Computed values

## ScPtIn4 [Cmcm, orthorhombic]
r²SCAN results
occupation n_3d per Sc atom: 1.7
centroid of the occupied Sc 3d PDOS (EF = 0): -1.93 eV
occupation n_5d per Pt atom: 9.0
centroid of the occupied Pt 5d PDOS (EF = 0): -3.94 eV
occupation n_5s per In atom: 1.1
centroid of the occupied In 5s PDOS (EF = 0): -6.04 eV

## SmCu4Al8 [I4/mmm, tetragonal]
r²SCAN results
occupation n_5d per Sm atom: 2.7
centroid of the occupied Sm 5d PDOS (EF = 0): -2.85 eV
occupation n_3d per Cu atom: 9.7
centroid of the occupied Cu 3d PDOS (EF = 0): -4.36 eV
occupation n_3p per Al atom: 2.3
centroid of the occupied Al 3p PDOS (EF = 0): -4.38 eV